Computed values

HfW2TiO8 (space group Imm2), (010) surface, 10.2 Å film
functional: PBEsol+DMFT
Sommerfeld coefficient γ: 8.47 mJ/(mol K²)